Computed values

## Ba5Ag2Zn5 [C2/m]
DFT-r2SCAN results
plasma frequency: 2.80 eV
rms Fermi velocity: 3.75 ×10⁵ m/s
resistivity times mean free path: 25.5 ×10⁻¹⁶ Ω m²
lowest plasma frequency: 2.49 eV
highest plasma frequency: 3.29 eV
resistivity times mean free path along best axis: 19.4 ×10⁻¹⁶ Ω m²

## orthorhombic Pb$_2$AlSnS$_5$ [#36]
DFT-r2SCAN results
plasma frequency: 1.77 eV
rms Fermi velocity: 3.16 ×10⁵ m/s
resistivity times mean free path: 53.9 ×10⁻¹⁶ Ω m²
lowest plasma frequency: 1.56 eV
highest plasma frequency: 2.12 eV
resistivity times mean free path along best axis: 39.6 ×10⁻¹⁶ Ω m²

## tetragonal YPt$_2$GaAl [#119]
DFT-r2SCAN results
plasma frequency: 6.17 eV
rms Fermi velocity: 7.33 ×10⁵ m/s
resistivity times mean free path: 9.84 ×10⁻¹⁶ Ω m²
lowest plasma frequency: 5.14 eV
highest plasma frequency: 6.62 eV
resistivity times mean free path along best axis: 8.29 ×10⁻¹⁶ Ω m²

## PdAlO2 [R-3m]
DFT-r2SCAN results
plasma frequency: 4.04 eV
rms Fermi velocity: 7.69 ×10⁵ m/s
resistivity times mean free path: 23.2 ×10⁻¹⁶ Ω m²
lowest plasma frequency: 1.08 eV
highest plasma frequency: 4.88 eV
resistivity times mean free path along best axis: 15.9 ×10⁻¹⁶ Ω m²

## tetragonal Mg$_2$CoRh$_9$ [#123]
DFT-r2SCAN results
plasma frequency: 4.30 eV
rms Fermi velocity: 3.35 ×10⁵ m/s
resistivity times mean free path: 9.75 ×10⁻¹⁶ Ω m²
lowest plasma frequency: 3.05 eV
highest plasma frequency: 4.80 eV
resistivity times mean free path along best axis: 7.83 ×10⁻¹⁶ Ω m²

## cubic Mo$_6$PtGe [#200]
DFT-r2SCAN results
plasma frequency: 3.48 eV
rms Fermi velocity: 3.74 ×10⁵ m/s
resistivity times mean free path: 17.3 ×10⁻¹⁶ Ω m²

## cubic NaEuB$_{12}$ [#225]
DFT-r2SCAN results
plasma frequency: 1.14 eV
rms Fermi velocity: 2.11 ×10⁵ m/s
resistivity times mean free path: 109 ×10⁻¹⁶ Ω m²

## orthorhombic LaIrAl [#62]
DFT-r2SCAN results
plasma frequency: 2.94 eV
rms Fermi velocity: 3.44 ×10⁵ m/s
resistivity times mean free path: 21.3 ×10⁻¹⁶ Ω m²
lowest plasma frequency: 2.67 eV
highest plasma frequency: 3.30 eV
resistivity times mean free path along best axis: 18.0 ×10⁻¹⁶ Ω m²